First-principles data

## Ba₃Sr₂Bi₃ [No. 115]
DFT-PBE results
unit cell volume (8 atoms): 349.4 Å³
volume per atom: 43.67 Å³

## Li2CoGeO4 [P2/m]
DFT-PBE results
cell volume (Z = 1): 73.83 Å³

## Mo₃ReS₄Te₄ [No. 6]
rev-vdW-DF2 results
conventional cell volume: 255.5 Å³
number of atoms in the cell: 12

## rock-salt SnTe
DFT-PBEsol results
cell volume (8 atoms): 248.4 Å³

## PbCl₂ [No. 136]
DFT (r2SCAN) results
unit-cell volume: 201.5 Å³
number of atoms in the cell: 6
volume per atom: 33.59 Å³

## CsCl-type LiAg [No. 221]
DFT-PBE results
volume of the unit cell (Z = 1): 32.06 Å³

## Ga₃Al₂N₄Sb [No. 160]
DFT (r2SCAN) results
volume of the unit cell (hexagonal axes, 30 atoms): 424.6 Å³

## Sc₄BiSb₃ [No. 221]
DFT (r2SCAN) results
cell volume V (8 atoms): 207.0 Å³
volume per atom: 25.88 Å³

## marcasite-type MnSb₂
r2SCAN+rVV10 results
unit-cell volume: 143.0 Å³
number of atoms in the cell: 6
volume per atom: 23.83 Å³

## Nb
GFN1-xTB (tight binding) results
unit cell volume: 38.12 Å³
number of atoms in the cell: 2

## CsK₃Na₄Se₄ [No. 215]
PBEsol+D3 results
unit cell volume: 394.4 Å³
number of formula units Z: 1

## PbSi₇C₈ [No. 115]
r2SCAN+rVV10 results
unit cell volume (Z = 1): 177.8 Å³
volume per atom: 11.11 Å³

## Ta3Hf2C5 [Cm]
DFT-PBEsol results
cell volume: 238.5 Å³
number of atoms in the cell: 20

## K2SeS4 [P-4]
HSE06+D3 results
unit cell volume (14 atoms): 484.4 Å³
volume per atom: 34.60 Å³

## RbAlAsH [R3m]
DFT-PBEsol results
cell volume (hexagonal axes, Z = 3): 274.0 Å³
volume per atom: 22.83 Å³

## Sc3Cu2Al [P4/mmm]
DFT-PBEsol results
conventional cell volume: 104.0 Å³
number of atoms in the cell: 6

## CaAu2As2 [I4/mmm]
DFT-PBEsol results
unit cell volume: 206.2 Å³
number of atoms in the cell: 10
volume per atom: 20.62 Å³

## CsCuZrTe3 [Cmcm]
r2SCAN+rVV10 results
conventional cell volume: 765.6 Å³
number of atoms in the cell: 24

## MnCu₄C₂S₂ [No. 1]
r2SCAN+rVV10 results
unit cell volume (Z = 6): 768.4 Å³
volume per atom: 14.23 Å³

## S [No. 154]
PET-MAD-S 1.6+D3(BJ) (machine-learned potential) results
unit-cell volume: 216.3 Å³
number of atoms in the cell: 9

## TiNi₃Pt [No. 8]
DFT-PBEsol results
unit-cell volume: 121.9 Å³
number of formula units Z: 2

## WGeSi [No. 8]
SevenNet-l3i5 (machine-learned potential) results
unit cell volume (24 atoms): 349.2 Å³

## NaLaSiO4 [Pnma]
DFT (r2SCAN) results
unit-cell volume: 407.7 Å³
number of formula units Z: 4

## CsCl-type TiZn
DFT-PBEsol results
unit cell volume: 29.79 Å³
number of formula units Z: 1